DFT results

| formula | symmetry | case | functional | remark | E_surf [J m⁻²] |
|---|---|---|---|---|---|
| MgYNi2Si2 | #164 | (10-10)-oriented surface, 10.5 Å film | MACE-MPA-0 (machine-learned potential) | - | 1.8 |
| Pd5Se4 | P21/c | (10-2) surface | r2SCAN+rVV10 | - | 0.8 |
| Bi3GaAl2Mo2Se13 | #149 | (0001)-oriented surface | r2SCAN+rVV10 | - | 0.1 |
| IrSb | P63/mmc | (11-20) surface, 12.0 Å film | optB86b-vdW | doubtful: it includes the strain energy of another functional's geometry | 1.3 |
| Y3Ni3InSb2 | #44 | (031)-oriented surface, no spin | DFT (r2SCAN) | - | 1.3 |
| Sc3SbS | Pnma | (103) surface | r2SCAN+rVV10 | - | 1.3 |
| NaV2Te4 | #12 | (40-1)-oriented surface | DFT (PBEsol) | - | 0.3 |
| Ho2AlSi2 | #71 | (011)-oriented surface, outermost layer a half-occupied layer of Al, subsurface HoSi | DFT (r2SCAN) | - | 1.3 |
| Cu9O8(O2) | P21/c | (100) surface | r2SCAN+U+rVV10 | - | 1.3 |
| VO(NO3)3 | #14 | (210)-oriented surface | r2SCAN+rVV10 | - | 0.1 |
| Sc6Sn2O | P-3m1 | (0001) surface, 5.1 Å film | DFT (PBEsol) | - | 1.3 |
| K2Mg2Si2O7 | P-31m | (10-10) surface, 4.4 Å film | DFT (LDA) | doubtful: it includes the strain energy of another functional's geometry | 1.2 |